Computed values

1. inverse perovskite Ca3TlN, Na_Ca defect, substitution level 1/24: r²SCAN+SOC (remark: doubtful) mean density of states in a window of roughly ±0.4 eV centred on E_F 0.585 states/eV per atom
2. YSi3 [I4/mmm], Sc substituting for Y (17-fold site), 1 in 8: DFT-r2SCAN mean density of states in a window of roughly ±0.4 eV centred on E_F 0.346 states/eV per atom
3. TiTa2Mo5 [I4/mmm]: BEEF-vdW mean density of states in a window of roughly ±0.4 eV centred on E_F 0.821 states/eV per atom
4. Fe2CoNi8 [C2/m]: DFT-PBEsol mean density of states in a window of roughly ±0.4 eV centred on E_F 1.090 states/eV per atom, spin polarization ratio near the Fermi energy -50.03 %, max. atomic spin moment m_s 2.666 Bohr magnetons
5. GaAl5N3As3 [P3m1]: LAK mean density of states in a window of roughly ±0.4 eV centred on E_F 0.052 states/eV per atom
6. NiSn6Bi [C2/m]: DFT-r2SCAN mean density of states in a window of roughly ±0.4 eV centred on E_F 0.439 states/eV per atom
7. Sc2NbSi2 [P4/mbm]: DFT-PBEsol mean density of states in a window of roughly ±0.4 eV centred on E_F 0.786 states/eV per atom
8. CrSnO2 [R-3m], neutral Sn vacancy, 28-atom cell: optB88-vdW+U mean density of states in a window of roughly ±0.4 eV centred on E_F 0.100 states/eV per atom, spin polarization ratio near the Fermi energy 7.37 %, total spin magnetic moment of the cell 20.92 Bohr magnetons, max. atomic spin moment m_s 3.017 Bohr magnetons
9. PuIn3 [Pm-3m]: HSEsol mean density of states in a window of roughly ±0.4 eV centred on E_F 0.867 states/eV per atom, spin polarization ratio near the Fermi energy -3.87 %, max. atomic spin moment m_s 5.293 Bohr magnetons
10. U3O8 [Cmmm], C222 before optimization: DFT-PBEsol (remark: doubtful) mean density of states in a window of roughly ±0.4 eV centred on E_F 0.905 states/eV per atom, spin polarization ratio near the Fermi energy 70.02 %
11. Zr6FeGaSn [P-6]: GAM mean density of states in a window of roughly ±0.4 eV centred on E_F 1.068 states/eV per atom, formation energy referenced to the P-62m phases of Zr6FeGa2 and Zr6FeSn2 -1.124 meV per atom
12. TaNb4VN6 [R3], neutral Nb vacancy (site 2 of 2), 48-atom cell: r²SCAN+SOC mean density of states in a window of roughly ±0.4 eV centred on E_F 0.275 states/eV per atom